crystal; symmetry; system; method; result; experimental value
CrV72Ge23N24; Fmm2; -; DFT (r2SCAN); formation energy -0.80 eV per atom; -
PbTl2O4; Fd-3m; -; DFT (r2SCAN); "energy above hull 29 meV/atom; cohesive energy 3.51 eV/atom; density 9.70 g/cm³; formation energy with spin-orbit coupling -0.817 eV/atom"; -
film of indium disilicate (010) (C2/m) on tin dioxide (110) (P42/mnm); -; -; r2SCAN+rVV10; "work of separation 1.26 J/m²; shortest distance across 2.04 Å; interface dipole -1.07 eV"; -
Ca2ZrPt3Si4; P-4m2; -; DFT (r2SCAN); resistivity times mean free path along worst axis 66.3 ×10⁻¹⁶ Ω m²; -
AuPtHf2; P21/m; -; DFT (r2SCAN); elastic constant (C46) -2.3 GPa; -
NbTaAsN; Pmm2; -; DFT-PBEsol; lowest optical phonon at the zone centre (negative if imaginary) 59.55 cm⁻¹; -
NiTa3; Cmmm; at a pressure of 8 GPa; hybrid DFT (HSE06); calculated band gap 0.00 eV; -
V2B3; Cmcm; -; DFT (r2SCAN); formation energy -0.85 eV per atom; formation enthalpy -345.18 kJ/mol (298 K)
La2FeCoO6; R-3; -0.75% uniaxial strain along [0001]; DFT (r2SCAN); "largest spin moment on one atom 3.931 μB; energy relative to the unstrained cell 0.571 meV/atom; uniaxial stress, positive in tension -1.931 GPa"; -
ScMnRbS3; Cmcm; -; DFT (r2SCAN); magnetic moment 0.00 μB per atom; -
Ga3Pt4ScY2; P-4m2; -; DFT (r2SCAN); resistivity times mean free path along worst axis 31.9 ×10⁻¹⁶ Ω m²; -
ScMgB4; P6/mmm; -; DFT (r2SCAN); magnetic moment 0.00 μB per atom; -
Sr4P2IBr; R-3m; -; r2SCAN+rVV10; calculated least direct gap with spin-orbit coupling 1.89 eV; -
Cu6BaAs2; P4/mmm; -; DFT (r2SCAN); density of states within about 0.4 eV of the Fermi level 0.287 states/eV per atom; -
SrTeBr6; C2/m; -; r2SCAN+rVV10; "energy above hull 80 meV/atom; cohesive energy 2.75 eV/atom; density 4.15 g/cm³; formation energy with spin-orbit coupling -1.073 eV/atom"; -
AgVP2O7; P21/c; -; hybrid DFT (HSE06); calculated least direct gap 3.24 eV; -